DFT results

IrSbAs [P2₁/c], electron transport / r2SCAN + spin-orbit coupling (remark: The undoped crystal's own electrons and holes change the coefficient by 10 μV/K or more up to 10¹⁹ per cm³ at 900 K, and the second set's often at heavier doping and lower temperature too. Those values hang on the gap, and on giving electrons and holes the same relaxation time. r2SCAN usually makes a gap too narrow. HSE06 gives these bands a gap of 1.22 eV) / S (900 K, doping 1e+18 cm⁻³) -144 μV K⁻¹ / S (900 K, doping 1e+19 cm⁻³) -538 μV K⁻¹ / S (900 K, doping 1e+20 cm⁻³) -368 μV K⁻¹ / S (900 K, doping 1e+21 cm⁻³) -190 μV K⁻¹